Computed values

Crystal  Symmetry  Functional  Result
Y2Pd4Ga5  Fmmm  r2SCAN meta-GGA  interband ε<sub>2</sub> at 3 eV 11; interband ε<sub>2</sub> at 5 eV 7.8
ZrIr  Pm-3m  r2SCAN meta-GGA  interband ε<sub>2</sub> at 0.5 eV 29; interband ε<sub>2</sub> at 0.75 eV 29; interband ε<sub>2</sub> at 1 eV 28; interband ε<sub>2</sub> at 1.25 eV 14; interband ε<sub>2</sub> at 1.5 eV 9.1; interband ε<sub>2</sub> at 2 eV 5.3
tetragonal Mn<sub>2</sub>Nb<sub>3</sub>V  P4/mmm, tetragonal  r2SCAN meta-GGA  interband ε<sub>2</sub> at 3 eV 26; interband ε<sub>2</sub> at 5 eV 16
tetragonal GePrTi  P4/nmm, tetragonal  r2SCAN meta-GGA  interband ε<sub>2</sub> at 3 eV 11; interband ε<sub>2</sub> at 5 eV 9.1
tetragonal Au<sub>2</sub>BaSr<sub>2</sub>  P4/mbm, tetragonal  r2SCAN meta-GGA  interband ε<sub>2</sub> at 3 eV 6.7; interband ε<sub>2</sub> at 5 eV 4.7
cubic O<sub>8</sub>Pd<sub>7</sub>  Pm-3, cubic  r2SCAN meta-GGA  interband ε<sub>2</sub> at 3 eV 8.8; interband ε<sub>2</sub> at 5 eV 2.9
hexagonal In<sub>2</sub>Na<sub>3</sub>Pd<sub>3</sub>  P-62m, hexagonal  r2SCAN meta-GGA  interband ε<sub>2</sub> at 0.5 eV 46; interband ε<sub>2</sub> at 0.75 eV 33; interband ε<sub>2</sub> at 1 eV 28; interband ε<sub>2</sub> at 1.25 eV 16; interband ε<sub>2</sub> at 1.5 eV 10; interband ε<sub>2</sub> at 2 eV 11
monoclinic Ga<sub>2</sub>RuTh  P2<sub>1</sub>/m, monoclinic  r2SCAN meta-GGA  interband ε<sub>2</sub> at 0.5 eV 46; interband ε<sub>2</sub> at 0.75 eV 34; interband ε<sub>2</sub> at 1 eV 26; interband ε<sub>2</sub> at 1.25 eV 23; interband ε<sub>2</sub> at 1.5 eV 26; interband ε<sub>2</sub> at 2 eV 26